## NbTe2Se (space group Pm)
r2SCAN+D3(BJ) results
cell volume V: 204.8 Å³
number of atoms in the cell: 8
volume per atom: 25.60 Å³